Calculated properties

FrRbAg₂Te₂ (P3̄m1) / PET-MAD-S 1.6 (machine-learned potential) / volume of the conventional unit cell 222.2 Å³ / number of atoms in the cell 6
YAgZn₂ (Fm3̄m) / PET-OMat-S (machine-learned potential) / cell volume (Z = 4) 300.2 Å³